| Crystal | Space group | System | Method | Remark | Surface energy [J/m2] |
|---|---|---|---|---|---|
| InAlPSb(11-20) | No. 156 | film 4.2 angstroms in thickness | mBEEF | doubtful: it includes the strain energy of another functional's geometry | 0.4 |
| Mg2NiO3 | C2/m | (10-1) surface, ending in Mg2NiO3 over Mg2NiO3 | r²SCAN+U | - | 1.1 |
| Mn2ZrWO8(100) | No. 65 | film 9.7 angstroms in thickness | MACE-MPA-0 (machine-learned potential) | not the ground state | 1.1 |
| Li2SnSiS4(101) | No. 121 | - | r2SCAN | perhaps lowered by a distortion | 0.5 |
| K2NiF4-type Ba2PbO4(110) | - | - | r2SCAN | - | 0.8 |
| InGeTe3(0001) | No. 162 | top layer 3 Te, then Ge | r²SCAN+rVV10 | - | 0.1 |
| LuScVFe3(21-31) | No. 160 | - | r2SCAN | - | 2.0 |
| ThZr2O6 | P-1 | (01-1) surface | r2SCAN | - | 1.0 |
| AgZnGaTe3(102) | No. 81 | - | r²SCAN+rVV10 | - | 0.5 |
| CoCuGa3(02-21) | No. 156 | treated as non-magnetic | r2SCAN | - | 1.4 |
| NaBaBr3(121) | No. 62 | - | r2SCAN | - | 0.2 |
| Lu3CuGeS7 | P63 | (11-22) surface | r2SCAN | may be polar | 0.7 |